{"formula": "MgBe2ZnSeS3", "sg": "Cm", "xc": "PBEsol", "static dielectric constant ε0": 8}